Simulation summary

PET-OMAD-S (machine-learned potential) run on BaAgAuSe2 (Cmme) finished: volume of the conventional unit cell = 488.8 Å³, number of atoms in the cell = 20
DFT-r2SCAN run on rhombohedral ScSbO3 (R3m) finished: volume of the conventional unit cell (hexagonal axes, 15 atoms) = 221.8 Å³
PET-MAD-S 1.6 (machine-learned potential) run on BaZnGa2Ge (I-4m2) finished: volume of the conventional unit cell = 220.2 Å³, number of atoms in the cell = 10
r2SCAN+U run on Mn2P4O13 (C2221) finished: volume of the conventional unit cell = 896.8 Å³, number of formula units Z = 4, volume per atom = 11.80 Å³